We ran a learned potential, harmonic, on a structure that the potential relaxed and DFT didn't on SrAl$_2$Si$_2$O$_8$ in P2$_1$ (element: Sr) and found that its upper-to-lower edge frequency ratio of the lowest phonon band gap (machine-learning potential, 1 if no gap) is 1.11, its vibrational zero-point energy calculated with a machine learning force field is 93.0 meV atom⁻¹, its S$_{vib}$ (298 K, MLIP) is 203 J/(mol K), its Sr phonon band center (MLIP) is 133 cm-1 and its single-axis rms vibrational amplitude of strontium at 298 K with a machine learning interatomic potential is 0.096 Å.
We ran harmonic phonons (r2SCAN+U, with PBEsol+U's Born charges) on Li7Mn2O6F3 in R-3 and found that its average phonon frequency (r2SCAN+U) is 390 cm-1, its phonon ω$_{max}$ (r2SCAN+U) is 729 cm-1, its phonon zero-point energy E$_{ZP}$ from r2SCAN with a Hubbard U correction is 72.5 meV atom⁻¹ and its phonon heat capacity at 298 K in the harmonic approximation (r2SCAN+U) is 333 J/(mol K).